{"compound": "BaAlB4O8(OH)·H2O", "space_group": "C2/c", "method": "r2SCAN", "formation energy [eV/atom]": -2.47}
{"compound": "Co3Al2Si3O12 garnet", "method": "r²SCAN+rVV10", "formation energy [eV/atom]": -2.57}